Calculated properties

Within PBEsol, Ca2YSe3 (#164) is found to have a cell volume V of 145.5 Å³ and a number of formula units Z of 1.
Within r2SCAN, PrMn2Ge2 (#139) is found to have a cell volume V of 192.5 Å³ and a number of atoms in the cell of 10.
BeCdHgTe3 (#156) was studied in r2SCAN, where its cell volume V equals 186.2 Å³, its number of formula units Z equals 1 and its volume per atom equals 31.03 Å³.
MgScO(BO3) (#62) was studied in r2SCAN, where its cell volume V (Z = 4) equals 285.9 Å³ and its volume per atom equals 10.21 Å³.
Cu2NiAl (#216) was studied in r2SCAN, where its cell volume V equals 186.4 Å³ and its number of formula units Z equals 4.
Ba2AuGaO4 (#123) was studied in PBE, where its cell volume V equals 138.8 Å³ and its number of formula units Z equals 1.
La2Ni2Ga (#71) was studied in PBEsol, where its cell volume V (Z = 2) equals 197.0 Å³ and its volume per atom equals 19.70 Å³.
Within PBEsol, ZrTa3Fe7Co (#156) is found to have a cell volume V of 151.9 Å³, a number of atoms in the cell of 12 and a volume per atom of 12.66 Å³.
Within PBEsol, Hf2Rh (#139) is found to have a cell volume V of 109.5 Å³ and a number of atoms in the cell of 6.
Within r2SCAN, WAl2C3 (Cmc21) is found to have a cell volume V of 298.3 Å³, a number of formula units Z of 4 and a volume per atom of 12.43 Å³.
LiHfPdAl (#216) was studied in WC, where its cell volume V (16 atoms) equals 246.9 Å³ and its volume per atom equals 15.43 Å³.
Within r2SCAN, NiPd2Au (P4/mmm) is found to have a cell volume V (Z = 1) of 58.76 Å³ and a volume per atom of 14.69 Å³.